Computed values

Crystal & Symmetry & System & Theory & Result \\
\hline
Hf5Pd & P4/mmm & - & DFT (PBEsol) & wavenumber of the lowest-lying optical phonon at the Brillouin zone centre (negative if imaginary) 53.73 cm-1 \\
tetragonal Zn$_4$OF$_6$ & P4$_2$/nmc & p-type conduction & r²SCAN+SOC & Seebeck coefficient at 900 K and a carrier concentration of 1e+18 cm⁻³ 872 uV/K; Seebeck coefficient at 900 K and a carrier concentration of 1e+19 cm⁻³ 673 uV/K; Seebeck coefficient at 900 K and a carrier concentration of 1e+20 cm⁻³ 475 uV/K; Seebeck coefficient at 900 K and a carrier concentration of 1e+21 cm⁻³ 277 uV/K \\
monoclinic YSiS$_3$ & P2$_1$/c & - & r2SCAN meta-GGA & Fröhlich polaron constant α of conduction electrons 3.24; polaron binding energy for electrons 105 meV; polaron mass for electrons 4.9 m_e; Fröhlich polaron coupling constant for holes 2.20; binding energy E$_{pol}$ of a hole polaron 71 meV; polaronic hole mass 1.9 m_e \\
MgAl2Se4 & R-3m & at 300 K & r²SCAN+rVV10 & median phonon group velocity (heat-carrying modes, minimum-κ direction) 1.7 km s⁻¹; κ-weighted median phonon lifetime for transport along the least conductive direction 100 ps \\
monoclinic C$_{14}$H$_{10}$O$_4$ & P2/c & - & r²SCAN+rVV10 & mean net atomic charge of C from Bader analysis 0.22 e; mean net atomic charge of H from Bader analysis 0.19 e; mean net atomic charge of O from Bader analysis -1.24 e \\
rhombohedral Mg$_2$Cd$_2$S$_3$Se & R3m & - & PET-OMAD-S (machine-learned potential) & wavenumber of the lowest-lying optical phonon at the Brillouin zone centre (negative if imaginary) 35.15 cm-1 \\
hexagonal KSnSb & P6$_3$mc & - & HSE06+SOC & undoped electrical conductivity over relaxation time at 300 K 9.6e-06 ×10¹⁸ per Ω m s; undoped electrical conductivity over relaxation time at 600 K 0.013 ×10¹⁸ per Ω m s; undoped electrical conductivity over relaxation time at 900 K 0.19 ×10¹⁸ per Ω m s \\
Ba3AlAs3 & Pnma & - & r²SCAN+rVV10 shifted to the HSE06 gap & calculated optical absorption onset relative to E$_g$ 0.33 eV; optical absorption edge at 10 μm⁻¹ (direct transitions only) 2.27 eV; α$_{dir}$(589 nm) 5.6 per μm; maximum theoretical PV efficiency for a 0.5-micrometer-thick absorber (direct absorption only) 22.4 % \\